Computed values

ordered Cd0.75Zn0.25S in P-43m, No. 215 | r2SCAN | E(VB) − E(VB−1) 0.00 eV
Na5CuO2Se in P4/mmm, No. 123 | r2SCAN | E(VB) − E(VB−1) 0.00 eV
Na2La(CO3)(PO4) in P2_1/m, No. 11 | r2SCAN | E(VB) − E(VB−1) 0.00 eV
Tl3Pr2NdTe6 in C2/m, No. 12 | r2SCAN+rVV10 | E(VB) − E(VB−1) 0.89 eV